First-principles data

| Compound | Symmetry | Theory | Result |
|---|---|---|---|
| trigonal Ni$_2$RhSb$_6$ | P$\bar{3}$1m | r²SCAN | principal EFG component V$_{zz}$ at the Sb site 18.1 ×10²¹ V/m²; (V$_{xx}$ − V$_{yy}$)/V$_{zz}$ at the Sb site 0.17; Sb quadrupolar coupling magnitude 238 MHz; frequency of the uppermost Sb NQR line 70.8 MHz |
| CaMgZn | Pnma | r²SCAN | principal EFG component V$_{zz}$ at the Ca site 1.13 ×10²¹ V/m²; (V$_{xx}$ − V$_{yy}$)/V$_{zz}$ at the Ca site 0.31; Ca quadrupolar coupling magnitude 1.11 MHz; frequency of the uppermost Ca NQR line 0.236 MHz; principal EFG component V$_{zz}$ at the Mg site -0.61 ×10²¹ V/m²; (V$_{xx}$ − V$_{yy}$)/V$_{zz}$ at the Mg site 0.35 |
| monoclinic Ti$_2$(PO$_4$)$_2$(SeO$_4$) | Cc | r²SCAN | principal EFG component V$_{zz}$ at the Se site 3.42 ×10²¹ V/m²; (V$_{xx}$ − V$_{yy}$)/V$_{zz}$ at the Se site 0.79 |
| triclinic LiAuF$_5$ | P$\bar{1}$ | r²SCAN | principal EFG component V$_{zz}$ at the Li site -0.093 ×10²¹ V/m²; (V$_{xx}$ − V$_{yy}$)/V$_{zz}$ at the Li site 0.33; Li quadrupolar coupling magnitude 0.090 MHz; frequency of the uppermost Li NQR line 0.046 MHz |
| hexagonal LaNiPdAl | P6$_3$mc | r²SCAN | principal EFG component V$_{zz}$ at the Al site 3.36 ×10²¹ V/m²; (V$_{xx}$ − V$_{yy}$)/V$_{zz}$ at the Al site 0.00; Al quadrupolar coupling magnitude 11.9 MHz; frequency of the uppermost Al NQR line 3.57 MHz |
| monoclinic K$_3$La$_2$CeS$_6$ | C2/m | r2SCAN+rVV10 | principal EFG component V$_{zz}$ at the La site 5.95 ×10²¹ V/m²; (V$_{xx}$ − V$_{yy}$)/V$_{zz}$ at the La site 0.01; La quadrupolar coupling magnitude 29.7 MHz; frequency of the uppermost La NQR line 6.35 MHz |
| trigonal KRuIO$_6$ | P312 | r²SCAN | principal EFG component V$_{zz}$ at the K site -1.87 ×10²¹ V/m²; (V$_{xx}$ − V$_{yy}$)/V$_{zz}$ at the K site 0.00; K quadrupolar coupling magnitude 2.73 MHz; frequency of the uppermost K NQR line 1.36 MHz; principal EFG component V$_{zz}$ at the Ru site -14.7 ×10²¹ V/m²; (V$_{xx}$ − V$_{yy}$)/V$_{zz}$ at the Ru site 0.00 |
| orthorhombic DyGa | Cmcm | r²SCAN | principal EFG component V$_{zz}$ at the Ga site 3.38 ×10²¹ V/m²; (V$_{xx}$ − V$_{yy}$)/V$_{zz}$ at the Ga site 0.94; Ga quadrupolar coupling magnitude 14.0 MHz; frequency of the uppermost Ga NQR line 7.95 MHz |
| monoclinic Fe$_3$GeC | C2/c | r²SCAN | principal EFG component V$_{zz}$ at the Ge site -5.07 ×10²¹ V/m²; (V$_{xx}$ − V$_{yy}$)/V$_{zz}$ at the Ge site 0.64; Ge quadrupolar coupling magnitude 24.0 MHz; frequency of the uppermost Ge NQR line 3.87 MHz; principal EFG component V$_{zz}$ at the C site -0.30 ×10²¹ V/m²; (V$_{xx}$ − V$_{yy}$)/V$_{zz}$ at the C site 0.34 |
| trigonal BiMgRuO$_6$ | P$\bar{3}$1c | r²SCAN | principal EFG component V$_{zz}$ at the O site -8.87 ×10²¹ V/m²; (V$_{xx}$ − V$_{yy}$)/V$_{zz}$ at the O site 0.56; O quadrupolar coupling magnitude 5.49 MHz; frequency of the uppermost O NQR line 1.56 MHz |
| Ca3CoIn3Sn2 | P-62m | r²SCAN | principal EFG component V$_{zz}$ at the Ca site 0.88 ×10²¹ V/m²; (V$_{xx}$ − V$_{yy}$)/V$_{zz}$ at the Ca site 0.43; Ca quadrupolar coupling magnitude 0.864 MHz; frequency of the uppermost Ca NQR line 0.182 MHz; principal EFG component V$_{zz}$ at the Co site 5.88 ×10²¹ V/m²; (V$_{xx}$ − V$_{yy}$)/V$_{zz}$ at the Co site 0.02 |
| hexagonal Cs$_3$SbF$_8$ | P6$_3$mc | r²SCAN | principal EFG component V$_{zz}$ at the Cs site -4.90 ×10²¹ V/m²; (V$_{xx}$ − V$_{yy}$)/V$_{zz}$ at the Cs site 0.19; Cs quadrupolar coupling magnitude 0.406 MHz; frequency of the uppermost Cs NQR line 0.087 MHz; principal EFG component V$_{zz}$ at the Sb site -1.84 ×10²¹ V/m²; (V$_{xx}$ − V$_{yy}$)/V$_{zz}$ at the Sb site 0.00 |
| orthorhombic NaAl(CO$_3$)(OH)$_2$ | Imma | r²SCAN | principal EFG component V$_{zz}$ at the Na site -1.49 ×10²¹ V/m²; (V$_{xx}$ − V$_{yy}$)/V$_{zz}$ at the Na site 0.44; Na quadrupolar coupling magnitude 3.75 MHz; frequency of the uppermost Na NQR line 1.94 MHz; principal EFG component V$_{zz}$ at the Al site 1.77 ×10²¹ V/m²; (V$_{xx}$ − V$_{yy}$)/V$_{zz}$ at the Al site 0.34 |
| monoclinic La$_3$In$_4$Al$_2$ | C2/m | r²SCAN | principal EFG component V$_{zz}$ at the Al site 1.59 ×10²¹ V/m²; (V$_{xx}$ − V$_{yy}$)/V$_{zz}$ at the Al site 0.00; Al quadrupolar coupling magnitude 5.62 MHz; frequency of the uppermost Al NQR line 1.69 MHz |
| orthorhombic ZrTa$_2$B$_4$ | Immm | r²SCAN | principal EFG component V$_{zz}$ at the Zr site 2.90 ×10²¹ V/m²; (V$_{xx}$ − V$_{yy}$)/V$_{zz}$ at the Zr site 0.28; Zr quadrupolar coupling magnitude 12.4 MHz; frequency of the uppermost Zr NQR line 3.65 MHz; principal EFG component V$_{zz}$ at the Ta site 10.3 ×10²¹ V/m²; (V$_{xx}$ − V$_{yy}$)/V$_{zz}$ at the Ta site 0.31 |
| orthorhombic CaZrS$_3$ | Pnma | r²SCAN | principal EFG component V$_{zz}$ at the Ca site 2.42 ×10²¹ V/m²; (V$_{xx}$ − V$_{yy}$)/V$_{zz}$ at the Ca site 0.67; Ca quadrupolar coupling magnitude 2.38 MHz; frequency of the uppermost Ca NQR line 0.486 MHz; principal EFG component V$_{zz}$ at the Zr site -4.04 ×10²¹ V/m²; (V$_{xx}$ − V$_{yy}$)/V$_{zz}$ at the Zr site 0.33 |
| monoclinic Fe$_3$(PO$_4$)$_2$·4H$_2$O | P2$_1$/c | r2SCAN+U | principal EFG component V$_{zz}$ at the P site -0.68 ×10²¹ V/m²; (V$_{xx}$ − V$_{yy}$)/V$_{zz}$ at the P site 0.63 |
| orthorhombic Cs$_2$SrBrCl$_3$ | Immm | r2SCAN+rVV10 | principal EFG component V$_{zz}$ at the Cs site -4.52 ×10²¹ V/m²; (V$_{xx}$ − V$_{yy}$)/V$_{zz}$ at the Cs site 0.15; Cs quadrupolar coupling magnitude 0.375 MHz; frequency of the uppermost Cs NQR line 0.080 MHz; principal EFG component V$_{zz}$ at the Sr site 2.33 ×10²¹ V/m²; (V$_{xx}$ − V$_{yy}$)/V$_{zz}$ at the Sr site 0.60 |
| monoclinic TaVTe$_3$ | C2/m | r2SCAN+rVV10 | principal EFG component V$_{zz}$ at the Ta site -23.0 ×10²¹ V/m²; (V$_{xx}$ − V$_{yy}$)/V$_{zz}$ at the Ta site 0.44; Ta quadrupolar coupling magnitude 1760 MHz; frequency of the uppermost Ta NQR line 370 MHz; principal EFG component V$_{zz}$ at the V site 3.27 ×10²¹ V/m²; (V$_{xx}$ − V$_{yy}$)/V$_{zz}$ at the V site 0.48 |
| tetragonal ScNi$_2$Si$_2$ | I4/mmm | r²SCAN | principal EFG component V$_{zz}$ at the Sc site 0.31 ×10²¹ V/m²; (V$_{xx}$ − V$_{yy}$)/V$_{zz}$ at the Sc site 0.00; Sc quadrupolar coupling magnitude 1.65 MHz; frequency of the uppermost Sc NQR line 0.353 MHz; principal EFG component V$_{zz}$ at the Ni site 0.40 ×10²¹ V/m²; (V$_{xx}$ − V$_{yy}$)/V$_{zz}$ at the Ni site 0.00 |
| tetragonal MgAl | P4/mmm | r²SCAN | principal EFG component V$_{zz}$ at the Mg site -0.11 ×10²¹ V/m²; (V$_{xx}$ − V$_{yy}$)/V$_{zz}$ at the Mg site 0.00; Mg quadrupolar coupling magnitude 0.506 MHz; frequency of the uppermost Mg NQR line 0.152 MHz; principal EFG component V$_{zz}$ at the Al site -0.44 ×10²¹ V/m²; (V$_{xx}$ − V$_{yy}$)/V$_{zz}$ at the Al site 0.00 |
| monoclinic Ag$_2$AuSbTe$_4$ | P2/m | r2SCAN+rVV10 | principal EFG component V$_{zz}$ at the Sb site 1.51 ×10²¹ V/m²; (V$_{xx}$ − V$_{yy}$)/V$_{zz}$ at the Sb site 0.39; Sb quadrupolar coupling magnitude 19.8 MHz; frequency of the uppermost Sb NQR line 5.77 MHz |
| tetragonal ordered MgSe$_{0.5}$S$_{0.5}$ | P$\bar{4}$m2 | r²SCAN | principal EFG component V$_{zz}$ at the S site -1.26 ×10²¹ V/m²; (V$_{xx}$ − V$_{yy}$)/V$_{zz}$ at the S site 0.00; S quadrupolar coupling magnitude 2.11 MHz; frequency of the uppermost S NQR line 1.06 MHz |
| monoclinic PtTe$_2$I | C2/m | r2SCAN+rVV10 | principal EFG component V$_{zz}$ at the Te site 11.0 ×10²¹ V/m²; (V$_{xx}$ − V$_{yy}$)/V$_{zz}$ at the Te site 0.06; principal EFG component V$_{zz}$ at the I site 33.5 ×10²¹ V/m²; (V$_{xx}$ − V$_{yy}$)/V$_{zz}$ at the I site 0.06; I quadrupolar coupling magnitude 557 MHz; frequency of the uppermost I NQR line 167 MHz |